Calculated properties

PET-OMAD-S (machine-learned potential) gives rhombohedral Pb₃CdSe₂Te₂ in R3̄m, No. 166 a bulk modulus of 49 GPa.